DFT results

WC-type VN (#187) was studied in r²SCAN, where its unit cell volume (Z = 1) equals 16.96 Å³ and its volume per atom equals 8.480 Å³.
MoCrAsP3 (#8) was studied in GGA-PBEsol, where its cell volume V (Z = 2) equals 167.4 Å³.
Within r2SCAN+D4+SOC, MgN6 (#70) (remark: doubtful: it relaxed to a cell whose proportions differ from the given one's by over 8%) is found to have a volume of the conventional unit cell of 885.6 Å³ and a number of formula units Z of 8.
Within DFT-LDA, CsScHgF6 (#149) is found to have a unit cell volume (Z = 1) of 163.8 Å³ and a volume per atom of 18.20 Å³.
InBPSb (#160) was studied in PET-OMat-S+D3(BJ) (machine-learned potential), where its unit cell volume (hexagonal axes, Z = 3) equals 259.0 Å³.
Within MACE-MPA-0 (machine-learned potential), Sc3Hf (#71) is found to have a volume of the unit cell (8 atoms) of 188.1 Å³.
Within GGA-PBEsol, La3CuHfS7 (P63) is found to have a unit-cell volume (Z = 2) of 541.9 Å³ and a volume per atom of 22.58 Å³.
WOF3 (C2/m) was studied in r2SCAN+U+rVV10, where its cell volume V (Z = 4) equals 247.4 Å³.